DFT results

Crystal  Space group  Method  Average QTAIM charge of Cu [e]  Average QTAIM charge of V [e]  Average QTAIM charge of O [e]
monoclinic Cu<sub>3</sub>V<sub>2</sub>O<sub>9</sub>(O<sub>2</sub>)  No. 12  r²SCAN  1.37  2.26  -0.78